Simulation summary

[r²SCAN+rVV10] tetragonal La₅As₄N (I4): hole effective mass in the ab plane = 0.36 m_e, hole effective mass along c = 1.5 m_e
[r²SCAN+U] monoclinic Fe₇Si₂O₁₂ (C2/c): m* of holes at 23° from the normal to (100) = 2.2 m_e, hole effective mass at 3° from [101̄] = 5.1 m_e, m_h* along b = 8.6 m_e
[r2SCAN meta-GGA] orthorhombic BaSc₂S₄ (Cmcm): a-axis hole mass m_h,a = 0.86 m_e, hole effective mass along c = 0.90 m_e, m_h* along b = 1.1 m_e
[r²SCAN+rVV10] monoclinic Ba₂BiTaS₆ (C2/m): hole effective mass at 22° from [101] = 1.1 m_e, m_h* along b = 1.2 m_e, hole effective mass at 12° from [101̄] = 1.8 m_e
[r2SCAN meta-GGA] tetragonal RaZnAm₂O₅ (I4/mcm): hole effective mass in the ab plane = 1.6 m_e, hole effective mass along c = 18 m_e
[r²SCAN+rVV10] orthorhombic BaSbO₂I (Cmcm): a-axis hole mass m_h,a = 1.5 m_e, hole effective mass along c = 1.9 m_e
[r²SCAN+U] tetragonal LiNiCoF₆ (P4₂nm): hole effective mass in the ab plane = 9.6 m_e, hole effective mass along c = 10 m_e
[r2SCAN meta-GGA] rhombohedral BaP₂TeS₈ (R3̄): hole effective mass in the ab plane = 1.9 m_e, hole effective mass along c = 2.1 m_e
[r2SCAN meta-GGA] monoclinic K₂Li₂CdF₆ (C2/m): m_h* along b = 2.5 m_e, hole effective mass along c = 3.3 m_e
[r²SCAN+rVV10] PtS2 (Pbca): hole effective mass along c = 0.37 m_e, m_h* along b = 1.2 m_e, a-axis hole mass m_h,a = 1.9 m_e
[r²SCAN+rVV10] trigonal BaSrAg₂As₂ (P3̄m1): hole effective mass in the ab plane = 0.13 m_e, hole effective mass along c = 0.80 m_e
[r²SCAN+rVV10] Na2In2TeS3 (C2): m* of holes at 13° from the normal to (100) = 0.49 m_e, m_h* along b = 1.4 m_e, valence-band hole effective mass at an angle of 13° to c = 1.6 m_e
[r2SCAN meta-GGA] orthorhombic PrP₃O₉ (C222₁): m_h* along b = 1.9 m_e, a-axis hole mass m_h,a = 3.3 m_e
[r²SCAN+rVV10] triclinic CuGaI₃Cl (P1): hole effective mass at 9° from [111] = 1.7 m_e, hole effective mass at 15° from [111̄] = 3.4 m_e, hole effective mass at 14° from [11̄0] = 5.8 m_e
[r²SCAN+rVV10] rhombohedral Pb₂AcPaS₆ (R3): hole effective mass in the ab plane = 1.2 m_e, hole effective mass along c = 3.1 m_e
[r²SCAN+U] rhombohedral CoMnCr₂O₆ (R3): hole effective mass in the ab plane = 4.4 m_e, hole effective mass along c = 11 m_e
[r2SCAN meta-GGA] ZnSnF4 (P1): m_h* along b = 0.94 m_e, a-axis hole mass m_h,a = 2.5 m_e, hole effective mass m_h* normal to the (001) plane = 44 m_e
[r2SCAN meta-GGA] triclinic Na₂BSO₄F₃ (P1̄): hole effective mass m_h* at 9° from [100] = 32 m_e
[r²SCAN+rVV10] tetragonal Sr₂Ca₂BiSbO (I4mm): hole effective mass in the ab plane = 0.25 m_e, hole effective mass along c = 2.7 m_e
[r2SCAN meta-GGA] HfZr2Pd4Sb4 (I-42m): hole effective mass in the ab plane = 0.54 m_e, hole effective mass along c = 0.78 m_e
[r2SCAN meta-GGA] monoclinic Li₃BN₂ (P2₁/c): valence-band hole effective mass at an angle of 3° to c = 1.6 m_e, m* of holes at 3° from the normal to (100) = 2.0 m_e, m_h* along b = 9.8 m_e
[r2SCAN meta-GGA] La2HfO5 (Cmcm): hole effective mass along c = 1.7 m_e, a-axis hole mass m_h,a = 3.3 m_e, m_h* along b = 4.8 m_e
[r²SCAN+rVV10] orthorhombic TlTaSe₃ (Pnma): a-axis hole mass m_h,a = 0.93 m_e, m_h* along b = 1.6 m_e, hole effective mass along c = 3.6 m_e
[r2SCAN meta-GGA] monoclinic Al₂Si₂O₇ (C2/m): m* of holes at 6° from the normal to (100) = 2.2 m_e, m_h* along b = 7.8 m_e, valence-band hole effective mass at an angle of 6° to c = 8.3 m_e